Simulation summary

AgBrCl, neutral point defect v_Ag in a sheet, relative to the pure elements, supercell of 36 atoms | HSE (remark: doubtful: it includes the strain energy of another functional's geometry) | defect formation energy 1.31 eV
monoclinic Ba₂Cu₃VS₆ in C2/c | r²SCAN | electron Frohlich coupling 3.48 | electron polaron binding 63 meV | electron polaron mass 6.3 m_e | hole Frohlich coupling 2.61 | hole polaron binding 46 meV | hole polaron mass 2.3 m_e
monoclinic BiZnO₂I in P2₁/m | r2SCAN+rVV10 | energy above hull 79 meV/atom | cohesive energy 3.52 eV/atom | density 6.84 g/cm³ | formation energy with spin-orbit coupling -1.157 eV/atom
monoclinic LaMg₉Ag₃ in C2/m | r²SCAN | resistivity times mean free path along worst axis 19.6 ×10⁻¹⁶ Ω m²
KHgF6 in P-1 | r²SCAN | distance to the next valence band of its spin 0.46 eV
tetragonal RhAu₂Zn in P4/mmm | r²SCAN | colour CIELAB (L*) 77 | colour CIELAB (a*) 1 | colour CIELAB (b*) 0.00 | colour CIELAB (C*) 1
cubic In₂Ge in Fm3̄m | GGA-PBEsol | bulk modulus 50 GPa
cubic Pa₂Ru₆P in Fm3̄m | r²SCAN | field gradient Vzz (Pa) 0.00 ×10²¹ V/m² | field gradient Vzz (Ru) -5.96 ×10²¹ V/m² | field gradient's asymmetry (Ru) 0.00 | quadrupole coupling size (Ru) 66.3 MHz | highest NQR line (Ru) 19.9 MHz | field gradient Vzz (P) 0.00 ×10²¹ V/m²